r2SCAN gives CaCrNb2N4 (Cmcm) a plasma energy ħω_p of 2.78 eV, a √⟨v_F²⟩ of 3.57 ×10⁵ m/s, a ρλ of 25.1 ×10⁻¹⁶ Ω m², a smallest intraband plasma frequency of 0.92 eV, a highest plasma frequency ω_p in any direction of 3.86 eV and a ρ × λ (best axis) of 14.0 ×10⁻¹⁶ Ω m². r2SCAN predicts that Ni8GeAs2 (C2/m) has a width of the photon-energy range with hyperbolic dispersion of 0.00 eV and a mean ε2 over 800–2500 nm (interband only, no Drude term) of 40. r²SCAN+U predicts that KWF₅ (C2/c) has a mean-field transition temperature T_MF of 36 K, a θ_CW of -35 K, a bandwidth of the spin-wave dispersion of 9.4 meV, a maximum spin-wave velocity of 5.7 km/s and a lowest magnon propagation speed of 0.19 km/s. r2SCAN gives YHf₂Co₃ (P4/mmm) a Fermi-level DOS including spin-orbit effects of 0.34 per eV per atom and a cohesive energy with SOC of 5.33 eV per atom.